Computed values

perovskite lutetium manganite; r2SCAN; total spin moment: 0.00 μB per formula unit
LiCoP3O9 (P212121); r²SCAN+U (remark: the magnetic order is undecided); total spin moment: 3.00 μB per formula unit
Be4Si2O7(OH)2 (Imm2); r²SCAN+rVV10; total spin moment: 0.00 μB per formula unit
Gd3Co2Ge4 (C2/m); r2SCAN; total spin moment: 0.00 μB per formula unit